DFT results

1. tungsten diarsenide (C2/m), chlorine on the arsenic site (8-fold site), site fraction 1/24: DFT (r2SCAN) ΔE_sub 1.33 eV
2. Ti4Co7Ge6 (Im-3m), Zn substituting for Ge, 1 in 12: MACE-MPA-0 (machine-learned potential) ΔE_sub 1.17 eV
3. Ta₃W₃C₂N₄ (P3m1), oxygen on the nitrogen site (site 3 of 4), site fraction 1/16: r²SCAN+rVV10 ΔE_sub 0.16 eV
4. Ta2NbVN4 (P-6m2), Mo substituting for V, 1 in 4: WC (remark: doubtful: it includes the strain energy of another functional's geometry) ΔE_sub 1.26 eV
5. Zr4CuP (P4/mcc), C substituting for P, 1 in 4: DFT-PBEsol ΔE_sub 3.08 eV
6. β-Ga2Se3 (Cc), Co substituting for Ga (site 2 of 2), 1 in 12: DFT-PBEsol ΔE_sub 1.96 eV
7. Zr₃Se₂Te₄ (P-3m1), chlorine on the selenium site, site fraction 1/8: MACE-MPA-0 (machine-learned potential) (remark: doubtful: it includes the strain energy of another functional's geometry) ΔE_sub -0.66 eV
8. Ti₂Ag (I4/mmm), palladium on the silver site, site fraction 1/9: DFT (LDA) (remark: doubtful: it includes the strain energy of another functional's geometry) ΔE_sub -1.03 eV
9. SrMgPdGe₂ (I-4m2), cadmium on the palladium site, site fraction 1/5: hybrid DFT (HSE06) ΔE_sub 0.78 eV
10. Cd4SSe2Te (Pma2), Bi substituting for Cd (next to 1 S, 1 Se and 2 Te), 1 in 16: DFT-PBEsol ΔE_sub 1.81 eV
11. Mg₃Cd₃S₅Se (Pm), aluminum on the magnesium site (site 3 of 3), site fraction 1/6: r²SCAN+rVV10 ΔE_sub 2.37 eV
12. CaMgGa₂ (Fm-3m), manganese on the magnesium site, site fraction 1/8: DFT (LDA) (remark: doubtful: it includes the strain energy of another functional's geometry) ΔE_sub 1.68 eV
13. ordered Sn₀.₄Ge₀.₆ (C2/m), antimony on the germanium site (site 2 of 3), site fraction 1/18: hybrid DFT (HSE06) (remark: doubtful: it includes the strain energy of another functional's geometry) ΔE_sub 0.42 eV
14. Sc₄RhPt₂Pd (R-3m), nickel on the platinum site, site fraction 1/8: BEEF-vdW ΔE_sub 1.46 eV
15. Pt2Ni3CuAl6 (Cm), Co substituting for Pt (next to 8 Al, 1 Cu, 4 Ni and 1 Pt), 1 in 6: DFT (r2SCAN) ΔE_sub 1.12 eV
16. KC (I4₁/acd), silicon on the carbon site, site fraction 1/16: DFT-PBEsol ΔE_sub 1.39 eV
17. LuSBr (Pmmn), selenium on the sulfur site, site fraction 1/8: rVV10 ΔE_sub 0.76 eV
18. ordered In₀.₅Ga₀.₂₅Al₀.₂₅As (I-42m), tin on the gallium site, site fraction 1/5: DFT (r2SCAN) (remark: doubtful) ΔE_sub 1.24 eV
19. Ga₅BAs₆ (P1), silicon on the arsenic site (site 5 of 6), site fraction 1/24: PET-OMat-S (machine-learned potential) ΔE_sub 0.49 eV
20. MgHfZn11 (P-1), Ga substituting for Zn (next to 10 Zn), 1 in 22: DFT (r2SCAN) ΔE_sub 0.34 eV
21. TaPd₂ (Immm), antimony on the tantalum site, site fraction 1/9: r²SCAN+SOC (remark: doubtful: it includes the strain energy of another functional's geometry) ΔE_sub 0.79 eV
22. IrCoNi₂Al₄ (R-3m), ruthenium on the iridium site, site fraction 1/4: hybrid DFT (HSE06) ΔE_sub 0.28 eV
23. Bi₂TiO₅ (Cmc2₁), sulfur on the oxygen site (1-fold site), site fraction 1/20: DFT-PBEsol ΔE_sub 2.63 eV
24. MnGa (R-3m), titanium on the manganese site (site 1 of 3), site fraction 1/13: DFT-PBEsol ΔE_sub -0.43 eV
25. HfCuSn (I4/mmm), bismuth on the tin site, site fraction 1/10: DFT-PBEsol ΔE_sub 0.77 eV
26. FrCrN₂ (Fd-3m), manganese on the chromium site, site fraction 1/8: DFT-PBEsol ΔE_sub 0.58 eV
27. ordered Hf₀.₅Zr₀.₂₅Ti₀.₂₅Se₂ (P2/m), vanadium on the hafnium site, site fraction 1/6: HSE06+D3(BJ) (remark: doubtful: it includes the strain energy of another functional's geometry) ΔE_sub 2.19 eV
28. Sc2CuSi3 (Fmmm), Y substituting for Sc (next to 2 Cu and 10 Si), 1 in 12: hybrid DFT (HSE06) (remark: doubtful: it includes the strain energy of another functional's geometry) ΔE_sub -0.34 eV
29. GaP (P42/mnm), N substituting for P, 1 in 16: PET-OMat-S (machine-learned potential) ΔE_sub 0.82 eV
30. VMo₂TaS₈ (Pmm2), chromium on the molybdenum site (site 2 of 2), site fraction 1/4: SevenNet-l3i5 (machine-learned potential) (remark: doubtful: it includes the strain energy of another functional's geometry) ΔE_sub 1.10 eV
31. Rb2KAu3Bi2 (R-3m), Se substituting for Bi, 1 in 8: AM05 (remark: doubtful: it includes the strain energy of another functional's geometry) ΔE_sub -0.60 eV
32. SrBi2O6 (P-31m), Au substituting for Bi, 1 in 6: hybrid DFT (HSE06) (remark: doubtful) ΔE_sub 3.62 eV